Computed values

crystal & space group & method & result \\
\hline
Na2PdTeSe & Cmc21 & DFT-r2SCAN & volume of the unit cell 496.6 Å³; number of formula units Z 4; volume per atom 24.83 Å³ \\
Y2NiIr3Ge4 & P-4m2, No. 115 & DFT-r2SCAN & unit-cell volume 174.4 Å³; number of atoms in the cell 10; volume per atom 17.44 Å³ \\